formula & space group & functional & result \\
\hline
Ba$_{2}$TiPbO$_{6}$ & P4/mmm, No. 123 & GGA-PBEsol & volume of the conventional unit cell (Z = 1) 140.4 Å³ \\
MgYScIn & F-43m & AM05 & volume of the conventional unit cell 380.0 Å³; number of atoms in the cell 16 \\
Ca$_{2}$IrRhAl & Imm2, No. 44 & GGA-PBEsol & volume of the conventional unit cell 199.8 Å³; number of formula units Z 2; volume per atom 19.98 Å³ \\
TaNi$_{2}$Cu & I4/mmm, No. 139 & r²SCAN & volume of the conventional unit cell (8 atoms) 98.80 Å³ \\
CoPd$_{5}$ & P$\bar{6}$m2, No. 187 & r2SCAN+rVV10 & volume of the conventional unit cell (6 atoms) 85.78 Å³ \\
RbKPb2Sb2 & P4mm & MACE-MPA-0 (machine-learned potential) & volume of the conventional unit cell 244.9 Å³; number of formula units Z 1 \\
Mg$_{2}$Zn$_{2}$SeTe$_{3}$ & P$\bar{4}$m2, No. 115 & r²SCAN & volume of the conventional unit cell 235.6 Å³; number of formula units Z 1 \\
CdZnGe2O6 & R3 & MACE-MPA-0 (machine-learned potential) & volume of the conventional unit cell (hexagonal axes) 334.2 Å³; number of atoms in the cell 30; volume per atom 11.14 Å³ \\